DFT results

Ag3Ca3PAs2 (space group P-6)
functional: r2SCAN+D3(BJ)-ATM
unit cell volume (Z = 1): 184.8 Å³

L12 Pd3Fe
functional: GGA-PBEsol
unit cell volume (4 atoms): 56.08 Å³

KRbTeSe4 (space group Cm)
functional: r2SCAN+rVV10
unit cell volume (Z = 2): 430.8 Å³

CsNbCl6 (cesium hexachloroniobate(V)) (space group C2/c)
functional: r2SCAN+rVV10
unit cell volume (32 atoms): 897.9 Å³